Within DFT (r2SCAN), Ir2MgSc4 (R-3m) is found to have a unit cell volume (hexagonal axes, 21 atoms) of 415.8 Å³.

AgAl4CoSc2 (Amm2) was studied in DFT-PBEsol, where its unit cell volume equals 266.4 Å³, its number of atoms in the cell equals 16 and its volume per atom equals 16.65 Å³.

Within vdW-DF2, stephanite (Ag5S4Sb) is found to have a unit cell volume (40 atoms) of 1009 Å³.

Within HSE12, Zn8Ge (I4/mmm) is found to have a unit cell volume (Z = 2) of 282.2 Å³ and a volume per atom of 15.68 Å³.

Within DFT (r2SCAN), Cd4S3Se2Sn (C2/m) is found to have a unit cell volume of 443.8 Å³ and a number of atoms in the cell of 20.

Hg2MnTi2S6 (C2/m) was studied in r²SCAN+rVV10, where its unit cell volume (22 atoms) equals 500.5 Å³ and its volume per atom equals 22.75 Å³.

Within r²SCAN+U, Y4V3SiO16 (Cm) is found to have a unit cell volume of 630.7 Å³ and a number of formula units Z of 2.

BrGaSe (P6_3mc) was studied in HSE06+D3, where its unit cell volume equals 159.1 Å³ and its number of formula units Z equals 2.

Within RPBE, PbGe3 (P-6m2) is found to have a unit cell volume of 237.1 Å³, a number of formula units Z of 2 and a volume per atom of 29.64 Å³.

Within hybrid DFT (HSE06), BiCl6MgRb (P312) is found to have a unit cell volume of 295.1 Å³, a number of formula units Z of 1 and a volume per atom of 32.79 Å³.

Fe3Mn (P4/mmm) was studied in MEAM (force field), where its unit cell volume (Z = 1) equals 47.39 Å³.

AlN4Sc3 (Pm) was studied in DFT-PBE, where its unit cell volume equals 102.4 Å³, its number of atoms in the cell equals 8 and its volume per atom equals 12.80 Å³.

ilmenite zinc metastannate was studied in DFT-PBEsol, where its unit cell volume (hexagonal axes, Z = 6) equals 342.2 Å³ and its volume per atom equals 11.41 Å³.

Within DFT-PBEsol, BeZnSeTe (P3m1) is found to have a unit cell volume of 88.90 Å³ and a number of formula units Z of 1.

Within hybrid DFT (HSE06), Ag5CuHf6 (Cmm2) is found to have a unit cell volume of 461.2 Å³, a number of formula units Z of 2 and a volume per atom of 19.21 Å³.

Within DFT (r2SCAN), ZnMnSi2O6 (C2/c) is found to have a unit cell volume of 460.0 Å³ and a number of formula units Z of 4.

Within r²SCAN+rVV10, AsIn4P3 (I-42m) is found to have a unit cell volume of 417.8 Å³, a number of formula units Z of 2 and a volume per atom of 26.11 Å³.

NaIn3 (I4/mmm) was studied in PET-OMAD-S (machine-learned potential), where its unit cell volume equals 198.7 Å³ and its number of atoms in the cell equals 8.

Cu3Au-type Ni3Pt was studied in SevenNet-l3i5 (machine-learned potential), where its unit cell volume (4 atoms) equals 48.60 Å³.

Within PET-OMAD-S (machine-learned potential), B4 magnesium sulphide is found to have a unit cell volume (4 atoms) of 90.15 Å³.

Within DFT (r2SCAN), B2C2Li (Pmm2) is found to have a unit cell volume of 45.05 Å³ and a number of formula units Z of 1.

AgCs2CuNa4O4 (Cmmm) was studied in hybrid DFT (HSE06), where its unit cell volume equals 448.7 Å³ and its number of formula units Z equals 2.

BaSrAlNbO6 (F-43m) was studied in DFT (LDA), where its unit cell volume (Z = 4) equals 471.2 Å³.

Li2MnSe4Si (I-42m) was studied in DFT (r2SCAN), where its unit cell volume equals 369.7 Å³, its number of formula units Z equals 2 and its volume per atom equals 23.11 Å³.